Calculations on a Ti dopant on an In site complexed with a N dopant on an O site in bixbyite In2O3 (Ia-3) with DFT-HSE06 yield a binding energy Eb (N(O)^•• + Ti(In)^• → (N(O)-Ti(In))^•••, positive means attraction) of 0.29 eV, a binding energy Eb (N(O)^• + Ti(In)^• → (N(O)-Ti(In))^••, positive means attraction) of 0.72 eV and a binding energy Eb (N(O)′ + Ti(In)^• → (N(O)-Ti(In))^×, positive means attraction) of 0.53 eV.
With PBE0, we obtain for an O vacancy complexed with a C dopant on an O site in monoclinic ZrO2 a binding energy Eb (C(O)′′ + V(O)^•• → (C(O)-V(O))^×, positive means attraction) of 1.67 eV, a binding energy Eb (C(O)′′ + V(O)^• → (C(O)-V(O))′, positive means attraction) of 0.95 eV and a binding energy Eb (C(O)′′ + V(O)^× → (C(O)-V(O))′′, positive means attraction) of 0.26 eV.